| Formula | Space group | System | Method | Remark | Result |
|---|---|---|---|---|---|
| wurtzite ZnO | P63mc | Ag on Zn's site next to Mg on Zn's site | HSE | - | charge-state transition level (+1/0) referenced to the VBM 0.27 eV; charge-state transition level (+1/0) under the CBM 2.26 eV; charge-state transition level (0/−1) referenced to the VBM 1.12 eV; charge-state transition level (0/−1) under the CBM 1.41 eV |
| Mg6ZrO8 | Fm-3m | Zr on Mg's site | r2SCAN with HSE06 band edges | The perfect crystal gains by a distortion that a defect or a carrier set off in another calculation, so it is probably unstable at 0 K, and these numbers are for the undistorted form | charge-state transition level (−1/−2) referenced to the VBM 6.17 eV |
| Zn3Mo2O9 | P21/m | Mo on Zn's site, site 2e at 0.35 0.25 0.2 | r2SCAN with HSE06 band edges | - | charge-state transition level (+1/0) referenced to the VBM 3.73 eV; charge-state transition level (+1/0) under the CBM 0.76 eV |
| PbAs2O6 | P-31m | Tl on Pb's site | r2SCAN with HSE06 band edges | - | charge-state transition level (+1/0) referenced to the VBM 1.01 eV; charge-state transition level (+1/0) under the CBM 2.85 eV; charge-state transition level (0/−1) referenced to the VBM 1.44 eV; charge-state transition level (0/−1) under the CBM 2.42 eV |
| zincblende Si0.5Ge0.5 | #216 | defect pair of an arsenic-on-silicon substitution and an arsenic-on-silicon substitution, an ordered alloy | HSE | As_Si–As_Si(+2) can rearrange into a lower defect; As_Si–As_Si can rearrange into a lower defect | charge-state transition level (+2/+1) referenced to the VBM 0.90 eV; charge-state transition level (+2/+1) under the CBM 0.19 eV |
| α-GeTe | R3m | Dy on Ge's site | HSE | further charges may be stable; 4f levels left out | charge-state transition level (+1/0) referenced to the VBM 0.73 eV; charge-state transition level (+1/0) under the CBM 0.00 eV |
| AsCdGeP | #24 | hydrogen interstitial | HSE | - | charge-state transition level (+1/0) referenced to the VBM 1.05 eV; charge-state transition level (+1/0) under the CBM 0.00 eV |
| In2SeTe3Zn | #1 | zinc vacancy | HSE | - | charge-state transition level (−1/−2) referenced to the VBM 0.79 eV; charge-state transition level (−1/−2) under the CBM 0.86 eV |
| beta-Ga2O3 | #12 | phosphorus-on-gallium substitution, site 4i at 0.09 0 0.29 | HSE | further charges may be stable | charge-state transition level (+2/+1) referenced to the VBM 4.09 eV; charge-state transition level (+2/+1) under the CBM 0.12 eV; charge-state transition level (+1/0) referenced to the VBM 4.18 eV; charge-state transition level (+1/0) under the CBM 0.03 eV |
| Lu2O6W | #13 | chlorine-on-oxygen substitution, site 4g at 0.35 0.03 0.07 | r2SCAN with HSE06 band edges | further charges may be stable | charge-state transition level (+1/0) referenced to the VBM 3.85 eV |
| ordered Mg0.5Cd0.5Te | #115 | tellurium vacancy | DD-RSH-CAM | further charges may be stable | charge-state transition level (+2/0) referenced to the VBM 1.49 eV; charge-state transition level (+2/0) under the CBM 1.41 eV; charge-state transition level (0/−2) referenced to the VBM 2.58 eV; charge-state transition level (0/−2) under the CBM 0.32 eV |
| CsHgLiS2 | #67 | nitrogen-on-sulfur substitution | DD-RSH-CAM | - | charge-state transition level (+2/+1) referenced to the VBM 0.92 eV; charge-state transition level (+2/+1) under the CBM 3.48 eV; charge-state transition level (+1/0) referenced to the VBM 2.42 eV; charge-state transition level (+1/0) under the CBM 1.98 eV; charge-state transition level (0/−1) referenced to the VBM 3.05 eV; charge-state transition level (0/−1) under the CBM 1.36 eV |
| orthorhombic Bi2O5Si | #36 | fluorine-on-oxygen substitution, site 8b at 0.25 0.49 0.22 | r2SCAN with HSE06 band edges | - | charge-state transition level (+1/0) referenced to the VBM 3.59 eV; charge-state transition level (+1/0) under the CBM 0.43 eV |
| Ba2S4Ti | #62 | sulfur vacancy, site 8d at 0.17 0.51 0.65 | HSE | further charges may be stable; From another starting structure this defect rearranged the whole cell, so a lower form exists, its energies are upper limits, and its levels may be wrong | charge-state transition level (+2/+1) referenced to the VBM 0.60 eV; charge-state transition level (+2/+1) under the CBM 2.36 eV; charge-state transition level (+1/0) referenced to the VBM 2.69 eV |
| Ag2Ga2S3Te | #5 | silver vacancy | r2SCAN with HSE06 band edges | further charges may be stable | charge-state transition level (0/−1) referenced to the VBM 0.23 eV; charge-state transition level (0/−1) under the CBM 1.68 eV |
| chalcopyrite GaAlAs2 | I-42d | interstitial Al | HSE | further charges may be stable | charge-state transition level (+1/0) referenced to the VBM 2.05 eV; charge-state transition level (+1/0) under the CBM 0.03 eV |